Calculated properties

- C20H28CuN10O8 (space group P-1): r²SCAN+rVV10 elastic stiffness constant C24 4.1 GPa, elastic stiffness constant C25 0.5 GPa, elastic stiffness constant C26 1.1 GPa, elastic stiffness constant C34 -5.6 GPa, elastic stiffness constant C35 5.1 GPa, elastic stiffness constant C36 -0.5 GPa
- Sr(OH)2 (space group Pnma), Y on Sr's site: r²SCAN with HSE06 band edges unpaired electron number in the q = +1 state 0.00, unpaired electron number in the q = 0 state 1, unpaired electron number in the q = -1 state 0.00
- Ag2InGaO4 (space group P-3m1), self-trapped hole: r²SCAN (remark: no self-trapped carrier was found) trapping energy 0.00 eV
- Au₂Cu₂Mn (space group C2/m, monoclinic): r²SCAN shear modulus of elasticity 40.8 GPa, E 112 GPa, negative ratio of transverse to axial strain 0.37, density ρ 13.1 g/cm3, incompressibility K 142 GPa, Ranganathan–Ostoja-Starzewski anisotropy index 1.5